Simulation summary

compound	space group	theory	remark	result
TaTiAlN$_{4}$	No. 36	r²SCAN	-	net moment per formula unit 0.00 μB
AuCoRu$_{6}$	No. 200	LAK	doubtful; another spin order may be lower	total spin moment 11.56 μB per formula unit
NiC2N2S2	C2/m	optB88-vdW	other calculations of this phase find no net moment	total spin moment 2.00 μB per formula unit
Ce$_{2}$O$_{2}$Te	No. 139	r²SCAN	-	net magnetic moment 2.0 μB per formula unit
Ni$_{5}$Sr$_{10}$O$_{19}$	No. 71	r2SCAN+U	the magnetic order is undecided	net magnetic moment 2.00 μB per formula unit
Ca2Ga(CN2)2N	Cmc21	r²SCAN	-	magnetic moment 0.00 μB per formula unit
γ′-Co$_{3}$Ti	-	DFT-LDA	-	magnetic moment per formula unit 0.00 μB
Sc3Te2S	Immm	r²SCAN	-	total spin moment per formula unit 0.00 μB